DFT results

| compound | symmetry | theory | result |
|---|---|---|---|
| RbAlAsH | P3m1 | HSE | volume of the conventional unit cell (Z = 1) 92.39 Å³ |
| Ag₂MgSiTe₄ | I-4, #82 | MACE-MPA-0 (machine-learned potential) | volume of the conventional unit cell (16 atoms) 517.4 Å³; volume per atom 32.34 Å³ |
| Nb₂O₅Sn₂ | P-1, #2 | r²SCAN+rVV10 | volume of the conventional unit cell (Z = 8) 1147 Å³; volume per atom 15.93 Å³ |
| LaO₆OsRa₂ | Fm-3m, #225 | MS1 | volume of the conventional unit cell 654.3 Å³; number of formula units Z 4 |